[HSE06] AgSScSe [R3m]: volume of the unit cell (hexagonal axes) = 249.7 Å³, number of atoms in the cell = 12
[PBE] BaCaO6Zr2 [P4/mmm]: unit-cell volume = 146.4 Å³, number of formula units Z = 1, volume per atom = 14.64 Å³
[HSE06] Co3Nb4Ni [Amm2]: volume of the unit cell (Z = 2) = 222.1 Å³
[r²SCAN+rVV10] NaPSn [R3m]: unit cell volume (hexagonal axes) = 230.5 Å³, number of formula units Z = 3
[PET-OMat-S (machine-learned potential)] Al2V [P6/mmm]: unit-cell volume = 44.44 Å³, number of formula units Z = 1
[r2SCAN] Ni3Sc2Zn [P6_3/mmc]: unit-cell volume (Z = 2) = 168.6 Å³
[LDA] AsIZn2 [P3m1]: unit-cell volume = 104.3 Å³, number of atoms in the cell = 4, volume per atom = 26.07 Å³
[LDA] MoReS4 [P-6m2]: volume of the unit cell (6 atoms) = 98.84 Å³, volume per atom = 16.47 Å³
[r²SCAN+rVV10] HgLiTe2Tl [C2/m]: unit-cell volume = 593.8 Å³, number of formula units Z = 4, volume per atom = 29.69 Å³
[r2SCAN] Cu2SiTe4Tl2 [Ibam]: cell volume (Z = 4) = 1034 Å³, volume per atom = 28.72 Å³
[r2SCAN] SrSc5Ru4 [P4/nmm]: cell volume V = 450.8 Å³, number of formula units Z = 2, volume per atom = 22.54 Å³
[MACE-MPA-0 (machine-learned potential)] OSeZn2 [P-4m2]: volume of the conventional unit cell (Z = 2) = 136.8 Å³